At the r²SCAN with HSE06's shift level, (SiO2)0.765(Y2O3)0.235 glass (remark: a learned potential made the glass) shows a calculated Tauc gap of 6.443 eV and a refractive index at 633 nm of 1.689.

As measured, unstrained Ag2GeTe3 (phase not stated) has a band gap of 0.25 eV (thermal gap, transport). According to PBEsol, Ag2GeTe3 (Cmc21) (-1.5% isotropic strain within the (100) plane) (remark: doubtful: the gap is so narrow that the bands may be crossed or inverted) has a calculated VBM–CBM gap of 0.07 eV.

According to r²SCAN+rVV10, B80N20 glass (at.%, ρ = 2.949 g/cm³) (remark: a learned potential made the glass; the glass is under strong stress) has a minimum thermal conductivity at 300 K (Cahill-Pohl model) of 1.9 W/mK, a κ_min (Cahill-Pohl, high-T limit) of 5.1 W/mK, a longitudinal acoustic velocity of 14.3 km s⁻¹ and a transverse sound velocity of 8.68 km s⁻¹.

At the r²SCAN level, Hg3NaCs4F12 (Im-3m) shows a μ_Hg of 0.12 μB.